r2SCAN predicts that BaWN3 (No. 1) has a volume of 15.6 Å³/atom.

r²SCAN+rVV10 predicts that MnVS4 (No. 10) has a volume of 18.0 Å³/atom.

r2SCAN predicts that HoCo3Ga2 (No. 191) has a volume of 14.6 Å³/atom.

r2SCAN predicts that Cu2AuAl (No. 59) has a volume of 13.6 Å³/atom.